Ga5NPAs3 (space group Cm, monoclinic) by DFT (PBEsol) -> unit cell volume (20 atoms) 388.9 Å³
GeSnTe2 (space group P4/mmm) by DFT (PBEsol) -> unit cell volume 114.1 Å³, number of formula units Z 1
ZrHfP2S2 (space group Imm2, orthorhombic) by PET-MAD-S 1.6 (machine-learned potential) -> unit cell volume (12 atoms) 216.3 Å³
GaCuSeS (space group I2_12_12_1, orthorhombic) by HSE06 hybrid DFT -> unit cell volume (Z = 4) 327.8 Å³
SrCaTi2O6 (space group Fm-3m) by DFT (PBE) -> unit cell volume 480.4 Å³, number of atoms in the cell 40
PbSr4S5 (space group I4/m, tetragonal) by MACE-MPA-0 (machine-learned potential) -> unit cell volume 553.0 Å³, number of formula units Z 2
Ga2Zr (space group P6/mmm, hexagonal) by DFT (PBEsol) -> unit cell volume 51.84 Å³, number of formula units Z 1, volume per atom 17.28 Å³
zinc-blende AlSb by r2SCAN meta-GGA -> unit cell volume 235.0 Å³, number of formula units Z 4
IrAg2Zn8 (space group Immm) by r2SCAN+D3(BJ)-ATM -> unit cell volume 323.8 Å³, number of atoms in the cell 22
B6N5 (space group P21/c) by r2SCAN meta-GGA -> unit cell volume 408.8 Å³, number of atoms in the cell 44
AlB3P4 (space group P-43m, cubic) by PET-OMat-S (machine-learned potential) -> unit cell volume 111.9 Å³, number of atoms in the cell 8
KHf2PbS6 (space group C2/c) by r2SCAN meta-GGA -> unit cell volume (Z = 4) 1018 Å³, volume per atom 25.44 Å³
Al2Co3Si3 (space group P-1, triclinic) by r2SCAN meta-GGA -> unit cell volume 192.5 Å³, number of formula units Z 2
Bi2Ba4O (space group I4/mmm, tetragonal) by r2SCAN+rVV10 -> unit cell volume (Z = 2) 516.0 Å³, volume per atom 36.86 Å³
BiO4I (space group Pca2_1, orthorhombic) by r2SCAN+D4 -> unit cell volume (24 atoms) 355.7 Å³, volume per atom 14.82 Å³
TaRh5 (space group Cmmm) by HSE06 hybrid DFT -> unit cell volume (12 atoms) 168.8 Å³
SnScNaO4 (space group Pmc2_1, orthorhombic) by HSEsol -> unit cell volume (28 atoms) 325.6 Å³
orthorhombic PtGe by DFT (PBE) -> unit cell volume (8 atoms) 136.2 Å³, volume per atom 17.03 Å³
epsilon-TeI4 by revTPSS (remark: it relaxed far from the starting structure) -> unit cell volume (Z = 16) 5177 Å³, volume per atom 64.71 Å³
Al2Ru3Cr (space group P-3m1, trigonal) by r2SCAN meta-GGA -> unit cell volume 79.38 Å³, number of formula units Z 1
YScSe2 (space group Cm) by BEEF-vdW -> unit cell volume (Z = 2) 181.3 Å³
InB5As2Sb4 (space group P3m1) by r2SCAN meta-GGA -> unit cell volume 227.3 Å³, number of atoms in the cell 12, volume per atom 18.94 Å³
β-quartz SiO2 by non-SCC DFTB (tight binding) -> unit cell volume (9 atoms) 117.2 Å³
In3ScO6 (space group P-1, triclinic) by r2SCAN meta-GGA -> unit cell volume 241.6 Å³, number of formula units Z 2
FeN (space group I4/mmm) by DFT (PBEsol) -> unit cell volume 32.32 Å³, number of formula units Z 2, volume per atom 8.081 Å³
Ti4NiAg (space group Cmmm) by DFT (PBEsol) -> unit cell volume (12 atoms) 185.2 Å³
CdMgCa (space group Pnma, orthorhombic) by r2SCAN meta-GGA -> unit cell volume 325.6 Å³, number of formula units Z 4
Cu2Fe3Ni3 (space group Cmmm, orthorhombic) by EAM (force field) -> unit cell volume (16 atoms) 184.0 Å³, volume per atom 11.50 Å³
LaKO2 (space group R-3m, rhombohedral) by r2SCAN+D3(BJ) -> unit cell volume (hexagonal axes) 219.5 Å³, number of formula units Z 3
Mg8(TeO4)(SO4)7 (space group Cm) by r2SCAN0 -> unit cell volume 1068 Å³, number of formula units Z 2, volume per atom 11.13 Å³
NiCaSi (space group P4/nmm, tetragonal) by DFT-LDA -> unit cell volume (Z = 2) 104.6 Å³
SnGa2BeO6 (space group Pnma, orthorhombic) by HSE06 hybrid DFT -> unit cell volume 394.4 Å³, number of formula units Z 4